DFT-r2SCAN run on BiAlRhO6 in P-31c, at 300 K finished: lattice contribution to the thermal conductivity = 12 W/(m K), κ_lat without phonon-isotope scattering = 12 W/(m K), lattice thermal conductivity at a grain size of 100 nm = 6.7 W/(m K), lattice thermal diffusivity α_L = 4.4 mm²/s, isochoric volumetric heat capacity = 2.80 MJ/(m³ K), heat-capacity-weighted anharmonic linewidth-to-frequency ratio in percent = 1.1
DFT-HSE06 run on CaYMgGa in F-43m finished: computed electronic band gap = 0.00 eV
DFT-PBEsol run on Mn₄RuZr₅ in P4/mmm, No. 123 (remark: doubtful) finished: mean density of states in a window of roughly ±0.2 eV centred on E_F = 1.011 states/eV per atom, spin polarization near the Fermi level = -55.42 %
PET-OMat-S (machine-learned potential) run on Cu₂GeMgTe₄ in I-42m, No. 121 finished: min. optical phonon freq. at Γ (imag. as negative) = 45.32 1/cm
r²SCAN+rVV10 run on AsGe₅Te₄ in I4/mmm, No. 139 finished: L* (CIELAB colour) = 91, CIELAB a* = 2, colour coordinate b* = -1, C* (CIELAB color) = 2
DFT-r2SCAN run on MgRu₂Sc₃ in P4/mmm, No. 123 finished: bulk elastic modulus = 85 GPa
r²SCAN with HSE06 band edges run on As₂GeO₄ in P2₁/c, No. 14, oxygen-site vacancy (V_O), site 4e at 0.46 0.11 0.75 (remark: further charges may be stable) finished: (2+/0) thermodynamic transition level above the valence band edge = 0.95 eV, (2+/0) thermodynamic transition level below the conduction band edge = 3.03 eV
DFT-r2SCAN run on SSe₂Y₂ in Immm, No. 71 finished: phonon thermal conductivity κ_ph in the direction where it is highest, from the Boltzmann equation with r2SCAN at 300 K = 10.01 W/(m K)